[r2SCAN+rVV10] Bi2WO4(TeO3)2 (C2/c), at 300 K: frequency below which phonons contribute 50% of κL in 100 nm grains = 44 1/cm, frequency below which phonons contribute 90% of κL in 100 nm grains = 294 1/cm
[r2SCAN meta-GGA] Ni2AuIn (#123): dNN(Ni–Au) = 2.69 Å, dNN(Ni–In) = 2.69 Å